Simulation summary

Cu3Nb2O8 [P-1], evaluated at temperature T = 300 K | r2SCAN | 50% thermal conductivity accumulation frequency 53 1/cm | 90% thermal conductivity accumulation frequency 234 1/cm
Na2TiOS2 [P2_1/c], evaluated at temperature T = 300 K | r2SCAN | 50% thermal conductivity accumulation frequency 53 1/cm | 90% thermal conductivity accumulation frequency 480 1/cm
CdGaPS [R3m], evaluated at temperature T = 600 K | r2SCAN | 50% thermal conductivity accumulation frequency 48 1/cm | 90% thermal conductivity accumulation frequency 114 1/cm
AgGaSe2 [P-4m2], evaluated at temperature T = 300 K | r²SCAN+rVV10 | 50% thermal conductivity accumulation frequency 58 1/cm | 90% thermal conductivity accumulation frequency 133 1/cm
BaCuO2 [Cmcm], evaluated at temperature T = 600 K | r2SCAN | 50% thermal conductivity accumulation frequency 96 1/cm | 90% thermal conductivity accumulation frequency 337 1/cm
Ir2Si [Pnma], evaluated at temperature T = 600 K | r2SCAN | 50% thermal conductivity accumulation frequency 68 1/cm | 90% thermal conductivity accumulation frequency 149 1/cm
cubic GdNiSb, evaluated at temperature T = 300 K | r2SCAN | 50% thermal conductivity accumulation frequency 75 1/cm | 90% thermal conductivity accumulation frequency 136 1/cm
RhNbO4 [P2/c], at 600 K | r2SCAN | 50% thermal conductivity accumulation frequency 79 1/cm | 90% thermal conductivity accumulation frequency 248 1/cm
InGeWO6 [P4_2nm], evaluated at temperature T = 300 K | r²SCAN+U | 50% thermal conductivity accumulation frequency 76 1/cm | 90% thermal conductivity accumulation frequency 188 1/cm
AgRu(PO4)2 [C2/m], evaluated at temperature T = 600 K | r2SCAN | 50% thermal conductivity accumulation frequency 99 1/cm | 90% thermal conductivity accumulation frequency 306 1/cm
YCoO3 [Pnma], at 300 K | r²SCAN+U | 50% thermal conductivity accumulation frequency 84 1/cm | 90% thermal conductivity accumulation frequency 250 1/cm
Cs4CdNi3F12 [R-3m], evaluated at temperature T = 300 K | r²SCAN+U | 50% thermal conductivity accumulation frequency 38 1/cm | 90% thermal conductivity accumulation frequency 146 1/cm
CaMg2WN4 [Pmn2_1], evaluated at temperature T = 300 K | r2SCAN | 50% thermal conductivity accumulation frequency 61 1/cm | 90% thermal conductivity accumulation frequency 181 1/cm
RbAuO2 [Cmcm], evaluated at temperature T = 600 K | r2SCAN | 50% thermal conductivity accumulation frequency 127 1/cm | 90% thermal conductivity accumulation frequency 249 1/cm
ScTaO4 [Pnc2], evaluated at temperature T = 600 K | r2SCAN | 50% thermal conductivity accumulation frequency 67 1/cm | 90% thermal conductivity accumulation frequency 237 1/cm
Na2Mg2P3O9N [P2_13], evaluated at temperature T = 600 K | r2SCAN | 50% thermal conductivity accumulation frequency 46 1/cm | 90% thermal conductivity accumulation frequency 154 1/cm
Sc6SeO12 [R-3], at 600 K | r2SCAN | 50% thermal conductivity accumulation frequency 92 1/cm | 90% thermal conductivity accumulation frequency 293 1/cm
InAsSe [Pnma], evaluated at temperature T = 300 K | r²SCAN+rVV10 | 50% thermal conductivity accumulation frequency 33 1/cm | 90% thermal conductivity accumulation frequency 88 1/cm
Rb2SnAs2 [Ibam], at 300 K | r²SCAN+rVV10 | 50% thermal conductivity accumulation frequency 30 1/cm | 90% thermal conductivity accumulation frequency 182 1/cm
AgCuSc2O4 [P-6m2], at 600 K | r2SCAN | 50% thermal conductivity accumulation frequency 104 1/cm | 90% thermal conductivity accumulation frequency 300 1/cm
Mg3In2S6 [R3], at 600 K | r²SCAN+rVV10 | 50% thermal conductivity accumulation frequency 35 1/cm | 90% thermal conductivity accumulation frequency 136 1/cm
SrZnPF [P4/nmm], evaluated at temperature T = 600 K | r2SCAN | 50% thermal conductivity accumulation frequency 62 1/cm | 90% thermal conductivity accumulation frequency 133 1/cm
BaB2Se4 [Cc], evaluated at temperature T = 300 K | r²SCAN+rVV10 | 50% thermal conductivity accumulation frequency 30 1/cm | 90% thermal conductivity accumulation frequency 199 1/cm
Sr2Sn3O8 [C2/m], evaluated at temperature T = 300 K | r2SCAN | 50% thermal conductivity accumulation frequency 57 1/cm | 90% thermal conductivity accumulation frequency 136 1/cm